Calculated properties

BiSbTe3 (space group R3m), (0001) surface / r2SCAN+rVV10 / surface energy γ: 0.2 J m⁻²
Pb2Cd2S3Te (space group Cm), (010) surface, 4.1 Å film / HSE06 hybrid DFT (remark: doubtful: the cells may differ in a second way, such as a distortion that only some of them made, so their differences needn't come from the stated change) / surface energy γ: 0.1 J m⁻²